| formula | symmetry | method | result |
|---|---|---|---|
| tetragonal AgCu5Ru2 | P4/mmm, #123 | PBEsol | min. optical phonon freq. at Γ (imag. as negative) -53.62 cm⁻¹ |
| trigonal Li2O4SiSr | P3121, #152 | r2SCAN | static εr 7.8 |